DFT results

crystal, symmetry, theory, result
Ag2BeSiSe4, "I-4, no. 82", r2SCAN meta-GGA, distance to the next valence band 0.24 eV
YHfSb, "P4/nmm, no. 129", r2SCAN+rVV10, bulk modulus 94 GPa